With r2SCAN+SOC, we obtain for Ta2V2CN in Imm2, No. 44 a volume of the conventional unit cell of 149.7 Å³ and a number of atoms in the cell of 12.

With revPBE+D3, we obtain for hexagonal YAlO3 in P6_3/mmc, No. 194 a volume of the conventional unit cell of 117.9 Å³ and a number of formula units Z of 2.

With r2SCAN, we obtain for Co5PdFe2 in R3m a volume of the conventional unit cell (hexagonal axes, Z = 3) of 282.4 Å³ and a volume per atom of 11.77 Å³.

Calculations on TiMnFe4 in P-6m2, No. 187 with PBE (remark: doubtful) yield a volume of the conventional unit cell of 148.8 Å³ and a number of atoms in the cell of 12.

Calculations on shandite Rh3Sn2S2 with r2SCAN+rVV10 yield a volume of the conventional unit cell (hexagonal axes, 21 atoms) of 368.3 Å³.

Calculations on Ir4Ni4Pd in I4/mmm, No. 139 with PBEsol yield a volume of the conventional unit cell of 227.2 Å³ and a number of atoms in the cell of 18.

Calculations on TaPt in R-3m, No. 166 with rMS-RPBEl yield a volume of the conventional unit cell (hexagonal axes) of 97.05 Å³ and a number of formula units Z of 3.

Calculations on PbTi3O7 in P2_1/m, No. 11 with r2SCAN+rVV10 yield a volume of the conventional unit cell (Z = 2) of 265.1 Å³.

Calculations on TiSi4C5 in R3m with GFN1-xTB (tight binding) yield a volume of the conventional unit cell (hexagonal axes, 30 atoms) of 338.2 Å³.

Calculations on Ti2AuGa5 in P4/mmm, No. 123 with r2SCAN yield a volume of the conventional unit cell of 125.4 Å³ and a number of formula units Z of 1.

Calculations on Y2ScCu2AgO6 in C2 with PBEsol yield a volume of the conventional unit cell (24 atoms) of 349.1 Å³ and a volume per atom of 14.55 Å³.

Calculations on InGa2N3 in Cmc2_1, No. 36 with r2SCAN yield a volume of the conventional unit cell (24 atoms) of 302.6 Å³.

Calculations on MgCdSi2As4 in I-4, No. 82 with MACE-MPA-0 (machine-learned potential) yield a volume of the conventional unit cell of 390.5 Å³ and a number of formula units Z of 2.

Calculations on BSb in P4_2/mnm, No. 136 with MACE-MPA-0 (machine-learned potential) yield a volume of the conventional unit cell (8 atoms) of 156.6 Å³.

Calculations on V4N in Cmmm, No. 65 with r2SCAN yield a volume of the conventional unit cell (10 atoms) of 117.0 Å³.

Calculations on BaHgO2 in I4/mcm, No. 140 with r2SCAN yield a volume of the conventional unit cell of 299.5 Å³ and a number of atoms in the cell of 16.